Simulation summary

Ba₂HgS₃ [Pnma] by r²SCAN+rVV10 → average vibrational frequency of the barium atoms 87 cm-1, average vibrational frequency of the mercury atoms 67 cm-1, average vibrational frequency of the sulfur atoms 197 cm-1
Sc₄Pd₅Al [P4/mmm] by r²SCAN → G 41.7 GPa, E 113 GPa, Poisson's ratio ν 0.35, D_calc 7.15 g/cm3, K 128 GPa, universal anisotropy index A^U 0.19
Ba₂AsSe₃Br [Pnma], Br vacancy (V_Br) by HSE06 (remark: further charges may be stable) → (+1/−1) thermodynamic transition level above the valence band edge 2.02 eV, (+1/−1) thermodynamic transition level below the conduction band edge 0.57 eV
BaCuAs [P6̄m2] by r²SCAN+rVV10 → ∂Eg/∂p 4.0 meV/GPa, calculated ∂Eg/∂(ln V) -0.24 eV, K 59.6 GPa
La₂CoGa₆ [Fm3̄m] by r²SCAN → E_form -0.6 eV per atom
Rb₃SeO₄F [P4̄3m] by PBEsol → atomic volume 21 A^3/atom
BaScGeF [P4/nmm] by PBEsol → bulk modulus 43 GPa
Y₅Mo₂O₁₂ [C2] by GW (G0W0 from r²SCAN) → energy separation between the spin-up and spin-down valence band maxima 1.27 eV, energy separation between the spin-up and spin-down conduction band minima 0.15 eV, Z_VBM 0.74, renormalisation factor Z at the conduction-band minimum 0.75